DFT results

r2SCAN run on NiSn4Sb5 in Fmmm finished: conventional cell volume = 1075 Å³, number of formula units Z = 4